First-principles data

alpha-CsCl by MS2 => unit cell volume 71.23 Å³, number of formula units Z 1
cubic SrHfO3 (Pm-3m) by r²SCAN => unit cell volume 69.21 Å³, number of formula units Z 1, volume per atom 13.84 Å³
Au3Cu (I4/mmm) by MACE-MPA-0 (machine-learned potential) => unit cell volume (Z = 4) 267.7 Å³
ordered Cd0.8Hg0.2Te (R3m, No. 160) by revPBE => unit cell volume (hexagonal axes) 1146 Å³, number of atoms in the cell 30
Sc2SiO2 (I4/mmm) by HSE => unit cell volume (10 atoms) 156.5 Å³
CsZnSb (P63/mmc, No. 194) by r²SCAN+rVV10 => unit cell volume (Z = 2) 213.9 Å³, volume per atom 35.65 Å³
SnPt3Se8 (C2/m) by rev-vdW-DF2 => unit cell volume 539.9 Å³, number of formula units Z 2, volume per atom 22.50 Å³
NbRu (R-3m, No. 166) by SevenNet-0 (machine-learned potential) => unit cell volume (hexagonal axes) 97.64 Å³, number of formula units Z 3
ZrV2CrC4 (R3m, No. 160) by r²SCAN => unit cell volume (hexagonal axes, Z = 3) 238.1 Å³
InTe (Pnnm, No. 58) by GGA-PBEsol => unit cell volume 239.9 Å³, number of formula units Z 4
L12 Ag3Au (Pm-3m) by GGA-PBE => unit cell volume (4 atoms) 71.10 Å³
ordered In0.125Al0.875N (Cmmm, No. 65) by PET-OMat-S+D3(BJ) (machine-learned potential) => unit cell volume 281.3 Å³, number of atoms in the cell 32, volume per atom 8.792 Å³
Y6Pt5Au (Cmmm) by r²SCAN => unit cell volume (24 atoms) 513.6 Å³, volume per atom 21.40 Å³
CaCdAg4S4 (C2/m, No. 12) by PET-OMAD-S+D3(BJ) (machine-learned potential) => unit cell volume (Z = 2) 373.6 Å³
1H-CaAlSi by r²SCAN => unit cell volume 66.93 Å³, number of formula units Z 1
In2AlSb3 (I-4m2, No. 119) by PBE+D3 => unit cell volume (12 atoms) 406.0 Å³, volume per atom 33.83 Å³
SrPtIn (Pnma, No. 62) by GGA-PBEsol => unit cell volume 285.8 Å³, number of atoms in the cell 12
Pd2Sn3 (P-3m1, No. 164) by MACE-MPA-0 (machine-learned potential) => unit cell volume 109.7 Å³, number of atoms in the cell 5
CaBiO2I (P21/m, No. 11) by r²SCAN+rVV10 => unit cell volume 226.7 Å³, number of atoms in the cell 10
PtAu4Mg4 (I4/mmm, No. 139) by r²SCAN => unit cell volume (18 atoms) 307.2 Å³, volume per atom 17.06 Å³
C10H16N2O2 (P-1) by r²SCAN+D3(BJ) => unit cell volume 238.2 Å³, number of atoms in the cell 30
V2OF9 (P-1, No. 2) by r²SCAN+U+rVV10 => unit cell volume (Z = 2) 305.0 Å³, volume per atom 12.71 Å³
HfReS2Se2 (P-6m2, No. 187) by PBE+D3(BJ) => unit cell volume 123.3 Å³, number of atoms in the cell 6
RuPdNi2Si2Ge2 (Pm) by GGA-PBEsol => unit cell volume (Z = 1) 108.2 Å³